orthorhombic LiFeF4 in #65 by PBE0 => calculated VBM–CBM gap 5.59 eV
orthorhombic BaSr2Fe2N4 in #71 by r2SCAN => crystallographic density D_x 4.73 g cm⁻³, cohesive energy E_c 4.45 eV per atom
orthorhombic Be3B in #63 by r²SCAN+rVV10 => atomic volume 7.9 Å^3/atom
orthorhombic TiMo3B4 in #38 by r2SCAN => elastic shear modulus 206.8 GPa, elastic modulus 505 GPa